{"compound": "Rh", "space_group": "Fm-3m", "method": "LAK", "volume of the unit cell (4 atoms) [Å³]": 58.18, "volume per atom [Å³]": 14.54}
{"compound": "Bi3Sb", "space_group": "Cm", "method": "optB88-vdW", "volume of the unit cell (8 atoms) [Å³]": 297.0, "volume per atom [Å³]": 37.12}
{"compound": "CaMnCoB6", "space_group": "Imm2", "method": "r²SCAN", "volume of the unit cell [Å³]": 161.1, "number of atoms in the cell": 18}
{"compound": "B₂HfO₆Sr", "space_group": "R-3", "method": "r²SCAN", "volume of the unit cell (hexagonal axes, 30 atoms) [Å³]": 364.2, "volume per atom [Å³]": 12.14}
{"compound": "AuCuIr₄Zn₆", "space_group": "C2/m", "method": "HISS", "volume of the unit cell [Å³]": 327.9, "number of formula units Z": 2}
{"compound": "CaInY₂", "space_group": "P4/mmm", "method": "r²SCAN", "volume of the unit cell (Z = 1) [Å³]": 118.9}
{"compound": "LiCd", "space_group": "Fd-3m", "method": "PET-OMAD-S (machine-learned potential)", "volume of the unit cell [Å³]": 287.5, "number of atoms in the cell": 16}
{"compound": "NiPt₅", "space_group": "Cmmm", "method": "BEEF-vdW", "volume of the unit cell [Å³]": 182.7, "number of atoms in the cell": 12, "volume per atom [Å³]": 15.23}
{"compound": "c-boron nitride", "method": "PET-OMAD-S (machine-learned potential)", "volume of the unit cell (Z = 4) [Å³]": 46.85}
{"compound": "CuInSTe", "space_group": "Cc", "method": "HSE06+D3", "volume of the unit cell (Z = 4) [Å³]": 391.2}
{"compound": "HgPb₆S₆Se", "space_group": "R3m", "method": "r²SCAN+rVV10", "volume of the unit cell (hexagonal axes, 42 atoms) [Å³]": 1382}
{"compound": "Cs₃O₅Rb₃Zn₂", "space_group": "Cm", "method": "r²SCAN", "volume of the unit cell [Å³]": 619.8, "number of atoms in the cell": 26}